Simulation summary

## BaSn3S4 (Pm)
r2SCAN+rVV10 results
bulk over shear modulus: 1.74
longitudinal sound speed: 3.77 km/s
transverse sound speed: 2.15 km/s
mean sound speed: 2.39 km/s
Debye temperature: 239 K
minimum lattice thermal conductivity: 0.51 W/(m K)